DFT results

formula  space group  theory  remark  result
Ni5Zn  Cmmm  HSE06  -  net moment 3.42 μB/formula unit
full-Heusler Co2MnSb  -  r2SCAN  -  total magnetic moment 6.0 μB/formula unit
O13V6  C2/m  PBE+D3  -  magnetic moment 3.98 μB/formula unit
K2COS2·2H2O  C2  r2SCAN  -  magnetic moment 0.00 μB/formula unit
MgBr2·2H2O  C2/m  r²SCAN+D3  -  magnetic moment 0.00 μB per formula unit
CaTe  I-4m2  r²SCAN+rVV10  -  total magnetic moment 0.00 μB per formula unit
CeSi  Pnma  r2SCAN  -  total spin moment per formula unit 1.5 μB
Ag2CrSi  P4mm  r2SCAN  -  magnetic moment per formula unit 0.22 μB
cubic antiperovskite InMn3N  -  r2SCAN  -  total magnetic moment per formula unit 3.51 μB
Cl3MnNa  R-3  HSE06  other calculations of this phase find no net moment  magnetic moment per formula unit 5.0 μB
LiNO3  R-3c  r2SCAN  -  magnetic moment 0.00 μB per formula unit
ZrReBe  Pnma  r2SCAN  -  net magnetic moment 0.00 μB per formula unit